r2SCAN+U predicts that RbIn2UBr6 [R3] has an energy above the convex hull of 44 meV atom⁻¹ and a mass per unit volume of 4.16 g/cm^3. r2SCAN+rVV10 gives K4P21I [Cmcm] an energy above the convex hull of 0.0 meV atom⁻¹, an energy of cohesion of 3.42 eV per atom, a mass per unit volume of 2.29 g/cm^3 and an E_form (SOC) of -0.354 eV per atom. r2SCAN+rVV10 predicts that C16H13ClO2S [P-1] has an energy above the convex hull of 219 meV atom⁻¹, an energy of cohesion of 5.07 eV per atom and a mass per unit volume of 1.57 g/cm^3. r²SCAN gives K2EuF6 [Immm] an energy above the convex hull of 0.0 meV atom⁻¹, an energy of cohesion of 4.17 eV per atom and a mass per unit volume of 3.83 g/cm^3. r²SCAN predicts that Ag5SbS4Br2 [Amm2] has an energy above the convex hull of 7 meV atom⁻¹, an energy of cohesion of 2.89 eV per atom, a mass per unit volume of 5.45 g/cm^3 and an E_form (SOC) of -0.269 eV per atom. r2SCAN+rVV10 gives Ba(OH)At [Pnma] an energy above the convex hull of 0.0 meV atom⁻¹, a mass per unit volume of 5.84 g/cm^3 and an E_form (SOC) of -1.939 eV per atom. r²SCAN gives PbNbF6 [C2/m] an energy above the convex hull of 76 meV atom⁻¹, an energy of cohesion of 4.79 eV per atom, a mass per unit volume of 4.34 g/cm^3 and an E_form (SOC) of -2.926 eV per atom. r²SCAN gives Ba2Co3N2 [Cmce] an energy above the convex hull of 89 meV atom⁻¹, an energy of cohesion of 4.36 eV per atom and a mass per unit volume of 5.80 g/cm^3. r2SCAN+U predicts that RbTl2PuI6 [R3] has an energy above the convex hull of 22 meV atom⁻¹ and a mass per unit volume of 4.98 g/cm^3. r2SCAN+rVV10 gives Fr2AgPuBr6 [Fm-3m] an energy above the convex hull of 0.0 meV atom⁻¹, a mass per unit volume of 5.86 g/cm^3 and an E_form (SOC) of -1.677 eV per atom. r2SCAN+rVV10 gives Zn2(O2)F4 [C2/m] an energy above the convex hull of 71 meV atom⁻¹, an energy of cohesion of 3.49 eV per atom and a mass per unit volume of 3.94 g/cm^3. r2SCAN+rVV10 predicts that antiperovskite Rb3AuO [Pm-3m] has an energy above the convex hull of 35 meV atom⁻¹, an energy of cohesion of 2.57 eV per atom, a mass per unit volume of 4.81 g/cm^3 and an E_form (SOC) of -0.716 eV per atom.